First-principles data

With r2SCAN with HSE06 band edges, we obtain for S vacancy in ZrP2S6 in P42/m (site 4j at 0.18 0.84 0) (remark: From another starting structure this defect rearranged the whole cell, so a lower form exists, its energies are upper limits, and its levels may be wrong) a (+/0) donor level above the valence band of 0.40 eV and a (+/0) donor level below the conduction band of 2.10 eV.
With HSE, we obtain for a Li dopant on a Ca site in aragonite calcium carbonate in Pnma, #62 (remark: further charges may be stable) a (0/-) acceptor level above the valence band of 0.69 eV and a (0/-) acceptor level below the conduction band of 5.53 eV.
Calculations on a S dopant on a F site in KBi4F13 in I-4, #82 (site 8g at 0.12 0.77 0.28) with DD-RSH-CAM (remark: further charges may be stable) yield a (3+/-) transition level above the valence band of 4.25 eV and a (3+/-) transition level below the conduction band of 4.39 eV.
With HSE, we obtain for an Ag monovacancy in Ag2ZnSnS4 (silver zinc tin sulfide) in I-42m, #121 (remark: further charges may be stable) a (+/-) transition level above the valence band of 0.13 eV and a (+/-) transition level below the conduction band of 1.21 eV.
With HSE, we obtain for a Si monovacancy in Zn2Si2As3P in C2, #5 a (2+/+) double donor level above the valence band of 0.24 eV, a (2+/+) double donor level below the conduction band of 1.55 eV, a (+/0) donor level above the valence band of 0.46 eV, a (+/0) donor level below the conduction band of 1.33 eV, a (0/3-) transition level above the valence band of 1.36 eV and a (0/3-) transition level below the conduction band of 0.43 eV.
Calculations on a Mg dopant on an In site in In(SeO3)(OH) in P-1, #2 (site 2i at 0.31 0.69 0.49) with r2SCAN with HSE06 band edges (remark: further charges may be stable) yield a (0/-) acceptor level above the valence band of 1.70 eV and a (0/-) acceptor level below the conduction band of 3.46 eV.
With DD-RSH-CAM, we obtain for an O monovacancy in Ba3SrTi4O12 in I4mm, #107 (site 8c at 0.25 0.25 0.48) (remark: further charges may be stable; By its imaginary polar vibration the perfect crystal would distort at 0 K, and these numbers are for the undistorted form) a (2+/+) double donor level above the valence band of 3.54 eV.
Calculations on Cl on S's site next to a vacancy of S in zinc-blende ZnS in F-43m with HSE yield a (3+/+) transition level above the valence band of 1.09 eV and a (3+/+) transition level below the conduction band of 2.28 eV.
Calculations on Ge on P's site in CaP in P-62m (site 4h at 1/3 2/3 0.2) with DD-RSH-CAM yield a (+/0) donor level above the valence band of 0.26 eV, a (+/0) donor level below the conduction band of 0.91 eV, a (0/-) acceptor level above the valence band of 0.67 eV and a (0/-) acceptor level below the conduction band of 0.50 eV.
Calculations on H in an interstitial position in scheelite-type yttrium orthovanadate with r2SCAN with HSE06 band edges yield a (+/0) donor level above the valence band of 3.11 eV and a (+/0) donor level below the conduction band of 1.29 eV.
Calculations on a C dopant on an O site adjacent to a W dopant on a Hf site in baddeleyite-type hafnium oxide with r²SCAN (remark: C_O–W_Hf can rearrange into a lower defect) yield a (2+/0) transition level above the valence band of 1.42 eV, a (0/-) acceptor level above the valence band of 3.53 eV, a (-/2-) double acceptor level above the valence band of 4.24 eV and a (2-/3-) triple acceptor level above the valence band of 4.82 eV.
Calculations on a N dopant on a S site in AsS2 in P2_1, #4 (site 2a at 0.32 0.51 0.98) with HSE yield a (0/-) acceptor level above the valence band of 0.92 eV and a (0/-) acceptor level below the conduction band of 1.14 eV.
With HSE, we obtain for N on O's site in BaSr2MgSi2O8 in P-3m1 (site 6i at 0.18 0.82 0.68) a (+/0) donor level above the valence band of 1.17 eV, a (+/0) donor level below the conduction band of 5.49 eV, a (0/-) acceptor level above the valence band of 2.41 eV and a (0/-) acceptor level below the conduction band of 4.25 eV.
With r2SCAN with HSE06 band edges, we obtain for a Li interstitial in cation-ordered rocksalt lithium orthoniobate (remark: further charges may be stable) a (+/0) donor level above the valence band of 4.58 eV and a (+/0) donor level below the conduction band of 0.94 eV.
Calculations on a Si dopant on an Al site in AgHg2AlS4 in I-42m, #121 with r2SCAN with HSE06 band edges yield a (+/0) donor level above the valence band of 1.56 eV and a (+/0) donor level below the conduction band of 0.01 eV.
Calculations on a Cl dopant on an O site in Zn2WO4 in C2/c, #15 (site 8f at 0.15 0.29 0.68) with HSE (remark: further charges may be stable) yield a (+/0) donor level above the valence band of 0.61 eV, a (+/0) donor level below the conduction band of 1.26 eV, a (0/-) acceptor level above the valence band of 0.98 eV and a (0/-) acceptor level below the conduction band of 0.89 eV.